Simulation summary

Nd2AuP3 [Pnma]
functional: DFT-r2SCAN
remark: 4f levels left out
computed energy gap: 0.0 eV

Nb4MoRh5 [Pmmm]
functional: DFT-r2SCAN
ΔEf: -0.4 eV atom⁻¹

Y6Sb2AsSe3 [C2/m]
functional: r²SCAN+rVV10
⟨V_Bader⟩(Y): 16.3 Å3
⟨V_Bader⟩(Sb): 39.3 Å3
⟨V_Bader⟩(As): 34.0 Å3
⟨V_Bader⟩(Se): 33.0 Å3

CsNd(SeO3)2 [C2/c]
functional: DFT-r2SCAN
ΔEf: -1.9 eV atom⁻¹

Ba3ThS7 [Imm2]
functional: r²SCAN+rVV10 shifted to the HSE06 gap
static index of refraction (electronic only): 2.25
high-frequency dielectric constant: 5.05
index of refraction at 589 nm: 2.35
long-wavelength Δn: 0.080
Δn(589 nm): 0.088
Abbe value: 17

NiAs-type CuSn
functional: DFT-r2SCAN
λep: 0.35
partial λ of the lowest three phonon branches relative to λ_tot: 46 %
superconducting transition temperature: 0.00 K
Tc (anisotropic): 0.10 K
phonon-enhanced Sommerfeld coefficient: 2.0 mJ/(K² mol of formula units)
electronic density of states N(EF) for both spin directions: 0.31 per eV per atom
expt.: CuSn (amorphous, metallic glass): superconducting temperature = 3 K

Li2AgReCl8 [P2/m]
functional: r²SCAN+rVV10
⟨q_Bader⟩(Li): 0.92 e
⟨q_Bader⟩(Ag): 0.80 e
⟨q_Bader⟩(Re): 1.88 e
⟨q_Bader⟩(Cl): -0.56 e

Ti3N [Cmmm], on the lattice of Ti3O
functional: WC
electronic density of states near the Fermi level (within about 0.2 eV): 0.654 states/eV per atom
mean magnitude of the group velocity on the Fermi surface: 2.775 10⁵ m/s

SnO2 [Pbca], +1.5% biaxial strain in the (001) plane
functional: DFT-HSE06
lowest zone-center optical phonon frequency (negative if imaginary): 50.73 cm^-1

AmTc2O8 [P-3m1]
functional: r²SCAN+rVV10
solar absorptance of an opaque sample: 76 %
luminous transmittance of a 10 nm thick film: 80 %
bandwidth of hyperbolic dispersion: 0.00 eV
average interband dielectric loss factor ε″ over the 800–2500 nm band: 8.9

Co(0001) bonded to Mg-ended KMgF3(001)
functional: r²SCAN+rVV10
interface spacing: 2.47 Å

Sn2Ge4Si3C3 [Cm]
functional: DFT-PBEsol
computed energy gap: 0.0 eV

YPt7Sb2P2 [I4/mmm]
functional: DFT-r2SCAN
real part of the dielectric function at 633 nm: -0.14
imaginary part of the dielectric function at 633 nm: 26

amorphous P10As5Te50S35
functional: r²SCAN+rVV10
remark: a learned potential made the glass; its conductivities tend to be high
minimum thermal conductivity at room temperature (Cahill-Pohl model): 0.27 W m⁻¹ K⁻¹
Cahill-Pohl minimum thermal conductivity at high temperature: 0.27 W m⁻¹ K⁻¹
longitudinal acoustic (LA) sound velocity vLA: 2.30 km/s
transverse speed of sound: 1.25 km/s

SrSc2Te4 [Pnma]
functional: r²SCAN + SOC
hole-band spin splitting: 0.00 meV
linear spin-splitting coefficient for holes: 0.00 eV Å
spin-orbit-induced spin splitting in the conduction band: 0.00 meV
spin-splitting coefficient α for conduction electrons: 0.00 eV Å

Eu2Pb [Pnma]
functional: DFT-r2SCAN
Drude plasma energy ħΩ_p: 0.80 eV
root-mean-square Fermi velocity: 2.84 ×10⁵ m/s
ρ0 × λ: 225 ×10⁻¹⁶ Ω m²
smallest intraband plasma frequency: 0.70 eV
Drude plasma energy (maximum over directions): 0.90 eV
product of resistivity and electron mean free path along the most favourable axis: 183 ×10⁻¹⁶ Ω m²